## zirconium germanate (ZrGeO4) [Cmmm]
PBEsol results
conventional cell volume (Z = 2): 133.5 Å³